DFT results

According to r2SCAN, YRhTeO6 (P-31c) has an EFG Vzz (O) of -11.2 ×10²¹ V/m², a ηQ(O) of 0.68, a magnitude of the O quadrupole coupling constant of 6.93 MHz and a highest nuclear quadrupole resonance frequency of oxygen of 1.93 MHz.

At the r2SCAN level, VFe2Pd6 (Fmmm) shows a heat of formation of -0.23 eV/atom.

At the r2SCAN level, Hf2ZrPd4As4 (Pm) shows a Fermi-level DOS including spin-orbit effects of 0.09 per eV per atom.

According to r2SCAN, TaMo2Cr (P4mm) has a real part of the dielectric function at 633 nm of 2.6 and an ε2 at 633 nm of 29.

According to r2SCAN + SOC, Mn2AuSe4 (C2/m) has a MCA constant of 0.90 MJ/m³, an E_MCA of 0.48 meV per magnetic atom, an anisotropy field of 4.7 T, a κ (magnetic hardness) of 2.21, a theoretical (BH)_max of 46 kJ/m³ and a spin magnetisation of 0.48 T.

According to PBEsol, LaPtPb2Si (I4mm) has an average volume per atom of 24.1 Å³ per atom.

At the r2SCAN level, Sr2YPSe6 (P-1) shows a magnetic moment per atom of 0.00 Bohr magnetons per atom.

According to HSE06, H_i in zinc blende ZnS has a (+1/−1) CTL above the VBM of 2.25 eV and a (+1/−1) CTL below the CBM of 1.12 eV.

At the HSE06 level, Ba4TiIr2O12 (P63mc) shows a calculated E_gap of 1.79 eV.

According to r2SCAN, TiAu4Al (C2/m) has an imaginary part of the interband dielectric function at 0.5 eV of 34, an imaginary part of the interband dielectric function at 0.75 eV of 29, an imaginary part of the interband dielectric function at 1 eV of 27, an imaginary part of the interband dielectric function at 1.25 eV of 28, an imaginary part of the interband dielectric function at 1.5 eV of 30 and an imaginary part of the interband dielectric function at 2 eV of 26.

According to r2SCAN, YPt2Si (Pnma) has a N(EF) of 0.37 per eV per atom.

At the r2SCAN level, Ba5Ru2O10 (C2221) (at 300 K) shows a median phonon MFP for thermal transport of 12 nm, a median group velocity of heat-carrying phonons of 2.1 km/s and a median heat-carrier lifetime of 5.3 ps.

At the r2SCAN level, LaNdS2 (R-3m) (no spin) shows a heat of formation of -2.37 eV/atom.

At the r2SCAN level, BaPtF (R-3m) (at 600 K) shows a median velocity of phonons carrying heat along the worst-conducting direction of 1.4 km/s and a median τ of heat-carrying phonons along the direction of lowest κ of 19 ps.

As measured, Ni2GeO4 (Fd-3m) has an ordered moment of 2.2 μB (spinel, for Ni, neutron diffraction). According to mTASK, Ni2GeO4 (nickel germanate) (Fd-3m) has a max. atomic spin moment ms of 1.724 Bohr magnetons.

According to r2SCAN+rVV10, Ba2YScS5 (Cmc21) (at 600 K) has a lattice thermal conductivity along the a axis of 1.6 W/(m K), a κph ∥ b of 1.1 W/(m K) and a phonon thermal conductivity parallel to c of 0.83 W/(m K).